Simulation summary

tetragonal TiIr₂Ga [I4/mmm], (100) surface, 4.1 Å film / WC / electronic density of states near the Fermi level (within about 0.2 eV): 0.462 states/eV per atom
rhombohedral LaCu₂Zn [R3m] / DFT (r2SCAN) / ΔEf: -0.2 eV/atom
cubic Cs₂KUCl₆ [Fm3̄m] / r2SCAN+U / E_hull: 21 meV atom⁻¹ / mass per unit volume: 3.36 g cm⁻³
orthorhombic SrV₃O₇ [Pnma] / PBEsol+U / optical dielectric constant: 3.86 / ε_ionic: 3.95 / refr. index: 1.96 / optical anisotropy Δn: 0.108 / reflectance R (hν < Eg): 0.106 / electronic polarizability: 17.8 Å³ per formula unit
hexagonal AgF [P6₃/mmc], neutral missing Ag atom (VAg), 36-atom cell / hybrid DFT (HSE06) / calculated widest band gap in the vicinity of the Fermi level: 1.632 eV / calculated HOMO-LUMO gap: 0.000 eV [observed: undoped AgF (phase not stated): band gap 2.8 eV (single crystal, indirect)]
CuGaGeS4 [I-4] / hybrid DFT (HSE06) / smallest HSE06 direct gap between the first and second conduction bands near the band edge (up to 5 eV): 0.70 eV
trigonal ordered Cs₁.₅Rb₀.₅MnCl₄ [P3̄m1] / r2SCAN+U+rVV10 / calculated Eg^dir: 4.56 eV
monoclinic BiTeI [P2₁/m], N at the Te position (NTe), in equilibrium with the phases into which the crystal would decompose / r2SCAN+rVV10 with HSE06 band edges (remark: further charges may be stable) / charge-state 0 formation energy (EF at the VB maximum): 3.76 eV / charge-state -1 formation energy (EF at the VB maximum): 3.83 eV
SrHfSiO5 [C2/c] / DFT (r2SCAN) / avg. Bader charge (Sr): 1.66 e / avg. Bader charge (Hf): 2.75 e / avg. Bader charge (Si): 3.31 e / avg. Bader charge (O): -1.54 e
tetragonal Ta₂Fe₆B [I4/mmm] / DFT (r2SCAN) / net magnetic moment μ: 0.0 μB per atom
tetragonal LaPdZn₆ [P4/mmm] / DFT (r2SCAN) / small-sphere absorption in water over the 400–700 nm range: 19 μm²/μm³ / small-sphere absorption in water over the 700–1350 nm range: 3.1 μm²/μm³
hexagonal Ba₂PdAgSb₂ [P6̄m2] / r2SCAN+rVV10 / ΔEf: -1.0 eV/atom
orthorhombic Li₃Au₁₃ [Amm2] / DFT (r2SCAN) / ΔEf: -0.2 eV/atom
tetragonal Ti₂VIn [P4/mmm], (101) surface, Ti-terminated, with In beneath / DFT (r2SCAN) / E_vac − EF: 3.7 eV
Nb12WO33 [C2] / DFT (r2SCAN) / spontaneous polarization Ps: 19.8 μC/cm² / upper bound on the polarization switching barrier: 79.3 meV atom⁻¹ / potential-well depth of the polar phase (upper limit): 79.3 meV atom⁻¹ / upper limit on the intrinsic ferroelectric switching field Esw: 79.3 MV/cm / energy difference ΔE (non-polar reference minus polar structure): 79.3 meV atom⁻¹
monoclinic NiRe₂O₈ [C2/m] / r2SCAN+U+rVV10 / calculated monolayer energy gap: 3.67 eV / calculated monolayer minimum same-spin direct bandgap: 3.80 eV / calculated energy gap of an isolated layer including spin–orbit effects: 3.65 eV
hexagonal Sr₄MgSiTe₂Se [P6₃/mmc] / DFT (r2SCAN) / net magnetic moment μ: 0.0 μB per atom
rhombohedral YAl(BO₃)₂ [R3̄], temperature: 300, grain: 20 / Boltzmann equation in PET-MAD, on a structure that the potential relaxed and DFT didn't / mean phonon thermal conductivity κph at room temperature from the Peierls-Boltzmann equation with a learned interatomic potential: 9.06 W m⁻¹ K⁻¹ / maximum directional lattice thermal conductivity κ_lat at room temperature (BTE with MLIP force constants): 9.22 W m⁻¹ K⁻¹ / lattice contribution to the thermal conductivity at room temperature, minimized over direction (Boltzmann equation, ML interatomic potential): 8.75 W m⁻¹ K⁻¹ / ratio of maximum to minimum directional lattice thermal conductivity at room temperature from the Boltzmann transport equation with a machine learning interatomic potential: 1.05 / mean phonon thermal conductivity κph at room temperature for isotopically pure material (Boltzmann transport, machine-learned force field): 9.13 W m⁻¹ K⁻¹ / mean relative phonon linewidth at room temperature (BTE, machine-learning potential): 1.59 %
Ti4GaSiC2 [P-6m2] / DFT (r2SCAN) / principal EFG component Vzz at the Ga site: -15.4 ×10²¹ V/m² / EFG asymmetry parameter η at the Ga site: 0.00 / magnitude of e²qQ/h at the Ga site: 63.8 MHz / highest zero-field quadrupole resonance frequency of the Ga nuclei: 31.9 MHz / principal EFG component Vzz at the Si site: -8.76 ×10²¹ V/m² / EFG asymmetry parameter η at the Si site: 0.00
tetragonal ordered CaHf₀.₅Ti₀.₅O₃ [I4/m] / LAK / calculated electronic band gap: 3.7 eV
C15 LaPt2 [Fd-3m] / DFT (r2SCAN) / dip position in the reflection spectrum: 520 nm / reflectance at the dip: 50 %
tetragonal Cu₂MnSiSe₄ [I4̄2m] / DFT (r2SCAN) / energy separation to the next valence band of the same spin: 0.01 eV
trigonal TiSi₄TaC₆ [P3m1] / hybrid DFT (HSE06) (remark: doubtful: it includes the strain energy of another functional's geometry) / ΔEf: -0.1 eV/atom
tetragonal YPdSi₃ [I4mm] / DFT (r2SCAN) / colour parameter L*: 80 / CIE 1976 a* coordinate: 0.00 / b*: -1 / colour coordinate C* (CIELAB): 1